{"formula": "RuInCa2O6", "sg": "P21/c", "case": "300 K", "xc": "DFT-r2SCAN", "phononic part of the thermal conductivity [W m-1 K-1]": 4.9, "κ_lat without phonon-isotope scattering [W m-1 K-1]": 5.0, "lattice contribution to the thermal conductivity with 100 nm grains [W m-1 K-1]": 3.5, "phonon thermal diffusivity D_ph [mm²/s]": 1.8, "volumetric heat capacity at constant volume [MJ/(m³ K)]": 2.71, "heat-capacity-weighted mean anharmonic linewidth relative to frequency (%)": 2.3}
{"formula": "heidornite (Na2Ca3B5O18S2H2Cl)", "case": "300 K", "xc": "DFT-r2SCAN", "lattice thermal conductivity along the b axis [W m-1 K-1]": 1.3, "κ_ph ∥ c [W m-1 K-1]": 1.1}
{"formula": "double perovskite PtNiLa2O6", "case": "600 K", "xc": "r2SCAN+U", "lattice thermal conductivity along the a axis [W m-1 K-1]": 2.6, "lattice thermal conductivity along the b axis [W m-1 K-1]": 2.2, "κ_ph ∥ c [W m-1 K-1]": 2.5}
{"formula": "MnCsP", "sg": "P4/nmm", "case": "600 K", "xc": "r2SCAN+rVV10", "lattice thermal conductivity along the a axis [W m-1 K-1]": 2.2, "lattice thermal conductivity along the b axis [W m-1 K-1]": 2.2, "κ_ph ∥ c [W m-1 K-1]": 0.57}